First-principles data

crystal; space group; method; formation energy [eV/atom]
orthorhombic Rb₄Au₂SbP; Amm2, No. 38; r2SCAN+rVV10; -0.56
tetragonal Sc₃Cu₂Au; P4/mmm, No. 123; r²SCAN; -0.47